{"compound": "PbSnS2", "space_group": "Amm2, no. 38", "method": "rev-vdW-DF2", "unit-cell volume (Z = 2) [Å³]": 198.5}